Simulation summary

CdPd$_5$As (P4/mmm, #123); DFT-LDA; DOS within ~0.2 eV of E$_F$: 0.380 states/eV per atom
WMoGe2Si2 (P4/mmm), (110) surface, 4.6 Å film; DFT (PBEsol); DOS within ~0.2 eV of E$_F$: 0.805 states/eV per atom
RhZn$_8$ (I4/mmm, #139); DFT-LDA; DOS within ~0.2 eV of E$_F$: 0.261 states/eV per atom
LiOsSb2O6 (R3), on the lattice of LiOsBi2O6; r2SCAN meta-GGA; DOS within ~0.2 eV of E$_F$: 0.520 states/eV per atom
NiRuF$_6$ (P312, #149); DFT (PBEsol); DOS within ~0.2 eV of E$_F$: 0.608 states/eV per atom; electron spin polarization in an energy window around E$_F$: -99.89 %; highest spin magnetic moment among all atomic sites: 1.688 μB
TaMnGe(10-10) surface (P-62m, #189), 16.7 Å film; HSE12s; DOS within ~0.2 eV of E$_F$: 0.337 states/eV per atom; electron spin polarization in an energy window around E$_F$: 20.93 %; highest spin magnetic moment among all atomic sites: 4.066 μB
Sc$_4$IrCu$_2$Zn (R-3m, #166); rev-vdW-DF2; DOS within ~0.2 eV of E$_F$: 0.695 states/eV per atom
Cu$_2$SnS$_3$ (Imm2, #44); r2SCAN+SOC; DOS within ~0.2 eV of E$_F$: 0.043 states/eV per atom